Calculated properties

Formula, Symmetry, Functional, Remark, Result
tetragonal Mg5SSe4, "I4/mmm, no. 139", SevenNet-l3i5 (machine-learned potential), -, unit cell volume 406.1 Å³; number of formula units Z 2
monoclinic TaAs2, "C2/m, no. 12", PET-OMat-S (machine-learned potential), -, cell volume (Z = 4) 220.5 Å³
orthorhombic CrSi2, "Fddd, no. 70", GAM, -, unit cell volume 263.6 Å³; number of formula units Z 8; volume per atom 10.98 Å³
chalcopyrite ZnGeAs2, -, N12, -, volume of the unit cell (Z = 4) 357.5 Å³
orthorhombic Sn6Cr2Mo, "C222, no. 21", PET-OMat-S (machine-learned potential), not the ground state, cell volume V (18 atoms) 382.7 Å³; volume per atom 21.26 Å³
orthorhombic Ti3HfN4, "Cmmm, no. 65", GFN1-xTB (tight binding), -, cell volume V 149.3 Å³; number of atoms in the cell 16
HgHfF6, Fm-3m, HSE06 hybrid DFT, -, unit cell volume 632.7 Å³; number of atoms in the cell 32
YLu2TaO7, Cmcm, r2SCAN meta-GGA, -, conventional cell volume (Z = 4) 564.7 Å³
La8Zn7GeC8, Cm, r2SCAN meta-GGA, -, unit cell volume (48 atoms) 971.5 Å³; volume per atom 20.24 Å³
trigonal Ni2CeMgP2, "P-3m1, no. 164", DFT (PBEsol), -, unit cell volume 90.71 Å³; number of atoms in the cell 6
monoclinic ZnSbAs2, "Cm, no. 8", r2SCAN meta-GGA, -, unit cell volume 178.5 Å³; number of formula units Z 2
CoHF3, Pnma, r²SCAN+U, -, unit-cell volume 225.2 Å³; number of atoms in the cell 20; volume per atom 11.26 Å³